DFT results

formula & space group & functional & result \\
\hline
Cl6 Hf1 Na1 Tl1 & P3̄1c & r2SCAN+rVV10 & cell volume V 530.5 Å³; number of atoms in the cell 18 \\
Ba2 Ca2 Ge1 Si1 Te8 & Pm & MACE-MPA-0 (machine-learned potential) & conventional cell volume 503.4 Å³; number of formula units Z 1 \\
Ge2 S2 Te1 Zn1 & P3̄m1 & GGA-PBEsol & volume of the conventional unit cell (6 atoms) 120.3 Å³; volume per atom 20.04 Å³ \\
As2 Ba1 O6 Sn1 & R3̄m & r2SCAN meta-GGA & conventional cell volume (hexagonal axes, 30 atoms) 457.2 Å³ \\